Simulation summary

[G₀W₀@HSE06 with spin-orbit coupling] HgInSbTe (Cmmm), start: HSE06: energy margin of the class assignment at the G0W0 level = 0.15 eV, signed inversion gap at the G0W0 level (negative when bands are inverted) = -0.15 eV, lasting inversion energy from one-shot GW = -0.15 eV